With r²SCAN, we obtain for tetragonal SnTi5Si2 (space group I4/mcm) a near-Fermi-level density of states (DOS, window half-width ≈ 0.4 eV) of 1.100 states/eV per atom.
With r²SCAN, we obtain for ScAl3 on 4H-SiC(000-1) an interface energy of 1.63 J/m2.
With r²SCAN, we obtain for CaY7 (space group Fm-3m) a shear modulus G of 23.7 GPa, a Young's modulus of 58.5 GPa, a Poisson ratio of 0.23, a crystal density of 3.96 g/cm3, a bulk modulus of elasticity of 36.3 GPa and an A^U of 1.4.
With r²SCAN+U, we obtain for monoclinic MoNiO3 (space group P21/m) (remark: the magnetic order is undecided) a maximum magnetic moment on an individual atom of 1.68 μ_B, a magnetisation μ_0M of 0.41 T and an energy of the lowest non-ferromagnetic order relative to the ferromagnetic state of -26 meV per magnetic atom.